First-principles data

Within PBE0, Cs2NaYCl6 (Fm-3m) is found to have a volume of the conventional unit cell of 1272 Å³, a number of formula units Z of 4 and a volume per atom of 31.81 Å³.
Within PBEsol, Mn5Fe (Amm2) is found to have a unit cell volume (Z = 2) of 122.6 Å³.
the magnesium titanium oxide Mg6TiO8 (Fm-3m, no. 225) was studied in rigid-ion Morse (force field), where its unit cell volume (Z = 4) equals 620.3 Å³.
Within r2SCAN, silver(II) fluoride (I-4m2, no. 119) is found to have a unit cell volume (12 atoms) of 200.5 Å³.
AgI2 (P-3m1) was studied in r2SCAN+rVV10, where its cell volume (3 atoms) equals 94.23 Å³.
CaYTeSe (R3m, no. 160) was studied in r2SCAN+rVV10, where its conventional cell volume (hexagonal axes) equals 325.9 Å³ and its number of formula units Z equals 3.
monoclinic sodium yttrium chloride was studied in PBE, where its cell volume V (20 atoms) equals 526.2 Å³.
the molybdenum nickel phosphide MoNi4P (Cmcm, no. 63) was studied in r2SCAN, where its volume of the conventional unit cell equals 273.6 Å³ and its number of formula units Z equals 4.
Si5GeN8 (Cc) was studied in r2SCAN, where its cell volume V equals 600.8 Å³, its number of formula units Z equals 4 and its volume per atom equals 10.73 Å³.
the cadmium beryllium telluride CdBe3Te4 (P-43m, no. 215) was studied in r2SCAN+rVV10, where its cell volume (Z = 1) equals 202.4 Å³.
Within GFN1-xTB (tight binding), CuAu-ordered AlGaAs2 (P-4m2, no. 115) is found to have a cell volume V of 91.20 Å³ and a number of atoms in the cell of 4.
InBO2 (P21) was studied in r2SCAN+rVV10, where its cell volume V equals 126.9 Å³ and its number of atoms in the cell equals 8.
the praseodymium manganese germanide Pr2Mn3Ge4 (P21/c, no. 14) was studied in PBE, where its cell volume V (Z = 2) equals 346.0 Å³ and its volume per atom equals 19.22 Å³.
Within r2SCAN+rVV10, CsAuSiSe3 (C2/m, no. 12) is found to have a volume of the conventional unit cell (24 atoms) of 750.0 Å³.
cubic potassium calcium chloride was studied in HSE06, where its cell volume V (5 atoms) equals 155.7 Å³ and its volume per atom equals 31.13 Å³.
Within r2SCAN, intermetallic FeCo6Al5 (P-3m1, no. 164) is found to have a cell volume V (12 atoms) of 136.1 Å³ and a volume per atom of 11.34 Å³.